Computed values

Calculations on SmCoGe2 (space group Cmcm, #63) (element: Co) with r²SCAN, with a core hole yield a mean EB(Co 2p3/2) with the core hole included of 777.80 eV and a largest Co 2p3/2 core-level shift between any two sites of 0.00 eV.